CaV4O10 [Pmm2] by r2SCAN+U => ΔHf -2.56 eV/atom
PbHgSnS3 [P3m1] by PBEsol => ΔHf -0.36 eV/atom
BaNb2Co2As4 [P-3m1] by r2SCAN => ΔHf -0.60 eV/atom
gahnite (zinc aluminate) by RPBE => ΔHf -2.42 eV/atom [lab value: formation enthalpy = -2071.1 kJ/mol (cubic, 298 K)]
TaPt2S3TeSe2 [Cm] by HSE06+D3(BJ) => ΔHf -0.61 eV/atom
BaPtO3 [P63mc] by r2SCAN => ΔHf -1.72 eV/atom
Th2ZnIn [Fm-3m] by r2SCAN => ΔHf -0.20 eV/atom
SrFeSbO5 [C2/c] by r2SCAN+U => ΔHf -2.18 eV/atom
C15H13NO5S [P-1] by r2SCAN+rVV10 => ΔHf -0.16 eV/atom
BaZr2As2O [P4/mmm] by r2SCAN => ΔHf -1.85 eV/atom
Ca2MoSeO8 [I-4], 1/1 SL by HSE06 => ΔHf -2.16 eV/atom
Ta3Ti3CN2 [P3m1] by PBEsol => ΔHf -1.05 eV/atom
HfCo2Ag [P4/mmm] by r2SCAN+rVV10 => ΔHf 0.05 eV/atom
Zr3S4 [Amm2] by r2SCAN => ΔHf -1.83 eV/atom
Ba2AgAuP2 [P-6m2] by PBEsol => ΔHf -0.86 eV/atom
SrCu2F6 [C2/m] by r2SCAN+U => ΔHf -2.65 eV/atom
Zr2Ni3Zn9 [C2/c] by r2SCAN => ΔHf -0.28 eV/atom
LaCu3O2(CO3) [Pcca] by r2SCAN+rVV10 => ΔHf -1.64 eV/atom
Co2GaAl [Fm-3m] by r2SCAN => ΔHf -0.36 eV/atom
CaAg2Au4 [I4/mmm] by r2SCAN => ΔHf -0.38 eV/atom
MgHf3Ir2NiIn2 [Amm2] by r2SCAN+rVV10 => ΔHf -0.61 eV/atom
WMo2O6 [P321] by r2SCAN+U => ΔHf -2.08 eV/atom
BaLaSiO3N [Pnma] by r2SCAN => ΔHf -2.86 eV/atom
BeZn4Se2Te3 [R3m] by PBEsol => ΔHf -0.47 eV/atom